| formula | space group | theory | remark | result |
|---|---|---|---|---|
| B1 O3 Ti1 | C2/c | r²SCAN+U shifted to the HSE06 gap | - | refractive index at 589 nm (at 8° from c) 1.95; refractive index at 589 nm (nearly perpendicular to the bc plane) 2.00; refractive index at 589 nm (along b) 2.03 |
| crystalline Hf₃WC₄/a-HfO₂ | - | r²SCAN | a learned potential made the glass | work function of the parted electrode 3.288 eV; unrelaxed work of separation 2.149 J/m² |
| Li3AgCl4 | R3m | r²SCAN | - | hole mass (harmonic mean over directions) 2.636 m_e |
| Ca₂Al₂O₅(010)/LiB₃O₅(100) | - | r²SCAN+rVV10 with HSE06 band edges | - | valence offset (film less substrate) 1.42 eV; conduction offset (film less substrate) -1.71 eV |